Computed values

Q: What does r2SCAN+rVV10 give for SiC₂N₄(111) [Pn-3m] grown on MgB₉N(0001) [R-3m]?
A: The shortest nearest-neighbor distance across the interface is 1.64 Å.

Task: estimate the MACE-MPA-0 (machine-learned potential) result for Cu1 Y3 Zn2 [P4/mmm].
Answer: lowest optical phonon frequency at Γ (imaginary shown as negative) 69.55 cm^-1

Experiment gives BaTiO3 (P4mm) a refractive index of 2.365 (at 546 nm).
Task: estimate the G0W0+BSE result for rhombohedral barium metatitanate.
Answer: lowest direct exciton binding energy 0.564 eV and n at 589 nm including e–h interaction 2.342

Q: What does r2SCAN+rVV10 give for NiSb₂(110) [Pnnm] grown on CuGaTe₂(110) [I-42d] (remark: this method failed a lab check: work of separation)?
A: The interface separation energy is 0.919 J m-2.

Task: estimate the r2SCAN meta-GGA result for Ag4 Ba1 Ca1 Mg2 [R-3m].
Answer: spectral width of the hyperbolic regime 0.00 eV and absorptive part ε_2 of the interband dielectric function averaged from 800 to 2500 nm 28

Q: What does r2SCAN+rVV10 give for Ag1 Se1 Te1 [P1]?
A: The atomic volume is 29.9 Å3/atom.

Task: estimate the r2SCAN+rVV10 with HSE06 band edges result for Zn₃Mo₂O₉(001) [P2₁/m] covered by MoO₃(100) [Pnma].
Answer: valence band lineup (MoO₃ measured from Zn₃Mo₂O₉) -2.01 eV and conduction band lineup (MoO₃ measured from Zn₃Mo₂O₉) -3.21 eV

Q: What does DFT (PBEsol) give for Ga3 Ir2 Ni1 Ti3 [P-62m]?
A: The lowest optical phonon frequency at Γ (imaginary shown as negative) is 102.3 cm^-1.